Calculated properties

Crystal	Symmetry	Theory	Result
monoclinic Ga2S3	Cc	r2SCAN	unit-cell volume 439.8 Å³; number of atoms in the cell 20
ScVC$_{2}$	R$\bar{3}$m	r2SCAN	unit-cell volume (hexagonal axes, Z = 3) 125.3 Å³; volume per atom 10.44 Å³
Ge$_{11}$Sn$_{5}$	P3m1	PET-MAD-S 1.6 (machine-learned potential)	unit-cell volume 429.7 Å³; number of formula units Z 1
CaMg$_{2}$Pt	Cmcm	r2SCAN	unit-cell volume (Z = 4) 362.6 Å³
SrAg$_{2}$GeSi	I4mm	PBEsol	unit-cell volume (Z = 2) 201.6 Å³; volume per atom 20.16 Å³
WAl$_{8}$	I4/mmm	PBEsol	unit-cell volume (Z = 2) 282.8 Å³; volume per atom 15.71 Å³
WRu$_{3}$O$_{8}$	Cmmm	revPBE	unit-cell volume (24 atoms) 266.6 Å³
A-type Sc$_{2}$O$_{3}$	-	LDA	unit-cell volume 52.63 Å³; number of atoms in the cell 5
Ce$_{2}$N$_{2}$Se	P$\bar{3}$m1	PBEsol+SOC	unit-cell volume (Z = 1) 90.46 Å³
CuO$_{4}$I	I$\bar{4}$2m	revPBE+D3(BJ)	unit-cell volume 173.3 Å³; number of atoms in the cell 12
NiCu6Zn8	Pm-3m	r2SCAN	unit-cell volume 192.9 Å³; number of formula units Z 1
Zr8O3N2	R-3m	r2SCAN	unit-cell volume (hexagonal axes, Z = 3) 575.6 Å³; volume per atom 14.76 Å³